Computed values

crystal  space group  functional  remark  result
indium(III) fluoride  Pm-3m  PBEsol  -  volume of the unit cell 70.74 Å³; number of atoms in the cell 4
Al2Ru3Ti  Cmmm  r2SCAN  -  volume of the unit cell (12 atoms) 163.7 Å³
Cu5Ge  Cmmm  r2SCAN  -  volume of the unit cell 144.4 Å³; number of formula units Z 2
Ag3Au8  C2/m  PET-OMat-S (machine-learned potential)  -  volume of the unit cell (22 atoms) 393.8 Å³; volume per atom 17.90 Å³
B31 nickel monosilicide  -  PET-OMat-S (machine-learned potential)  -  volume of the unit cell (8 atoms) 96.93 Å³
ordered Cd0.4Zn0.6S  R3m  Stillinger-Weber (force field)  -  volume of the unit cell (hexagonal axes) 650.1 Å³; number of atoms in the cell 30
Se5V  P-1  r²SCAN+rVV10  -  volume of the unit cell 293.6 Å³; number of formula units Z 2; volume per atom 24.47 Å³
CaMg3P6Rh7  R-3m  r2SCAN  -  volume of the unit cell (hexagonal axes, 51 atoms) 745.6 Å³; volume per atom 14.62 Å³
SnGeTe2  P4/mmm  LDA  -  volume of the unit cell 112.3 Å³; number of atoms in the cell 4
KO2Ta  P63/mmc  HSE06  -  volume of the unit cell 100.0 Å³; number of atoms in the cell 8; volume per atom 12.50 Å³
TiCd2  P4/nmm  PET-MAD-S 1.6 (machine-learned potential)  -  volume of the unit cell (Z = 2) 117.9 Å³
perovskite MgGeO3  Pnma  r2SCAN  -  volume of the unit cell (20 atoms) 183.2 Å³
Br4PbRb2  C2/m  PET-OMat-S (machine-learned potential)  doubtful: it relaxed to a cell whose proportions differ from the given one's by over 8%  volume of the unit cell 563.8 Å³; number of formula units Z 2
C4H8CuN2O6  P21/c  r²SCAN+U+rVV10  -  volume of the unit cell (Z = 2) 431.3 Å³; volume per atom 10.27 Å³
tetragonal AuCl3Cs perovskite  -  HSE06  -  volume of the unit cell 658.0 Å³; number of atoms in the cell 20
NiSr  P63/mmc  r²SCAN+rVV10  -  volume of the unit cell 225.0 Å³; number of atoms in the cell 8
GeInPt5  P4/mmm  r2SCAN  -  volume of the unit cell (7 atoms) 114.4 Å³
AgF  P63/mmc  r2SCAN  -  volume of the unit cell (Z = 2) 71.36 Å³
calcite-type vanadium borate  R-3c  PBEsol  -  volume of the unit cell (hexagonal axes) 262.7 Å³; number of atoms in the cell 30
La7O48RuSb8Ti8  C2  PBEsol  -  volume of the unit cell (Z = 2) 1856 Å³
AgNiSb2  P-3m1  AM05  -  volume of the unit cell (Z = 1) 79.67 Å³; volume per atom 19.92 Å³
Fe3GaO8Rb4  Cc  r²SCAN+U  -  volume of the unit cell (Z = 4) 1059 Å³
Ni4Sn13Yb7  P4/m  r2SCAN  -  volume of the unit cell (Z = 1) 558.2 Å³
BrCl3Li2Zn  Cm  vdW-DF-cx  -  volume of the unit cell (Z = 2) 340.6 Å³
CoCu2Ni2  I4mm  MACE-MPA-0 (machine-learned potential)  -  volume of the unit cell 113.1 Å³; number of formula units Z 2
Bi2ILuO4  P4/mmm  r2SCAN  -  volume of the unit cell (Z = 1) 145.4 Å³
WMo  Fd-3m  PBEsol  -  volume of the unit cell 248.4 Å³; number of formula units Z 8
As2Ga3Sb  P3m1  r2SCAN  -  volume of the unit cell (6 atoms) 148.6 Å³
Co3W  P-6m2  PBEsol  -  volume of the unit cell 47.71 Å³; number of atoms in the cell 4
Pt3Ta4Ti  Cmmm  GAM  -  volume of the unit cell 268.2 Å³; number of atoms in the cell 16; volume per atom 16.76 Å³
zircon-type BVO  -  HSE06  -  volume of the unit cell (24 atoms) 342.5 Å³
brookite titania  Pbca  Buckingham (force field)  -  volume of the unit cell 253.6 Å³; number of formula units Z 8